GeSi$_{7}$C$_{8}$ in #156, gallium incorporated on the silicon sublattice (site 6 of 7), 14.3% Ga by PBE (remark: doubtful) -> avg. dopant–NN distance (4 neighbors) 2.035 Å, relative change in mean atomic volume 2.835 %